{"compound": "AcBO3", "space_group": "Pnma, no. 62", "method": "r2SCAN meta-GGA", "calculated bandgap [eV]": 5.64}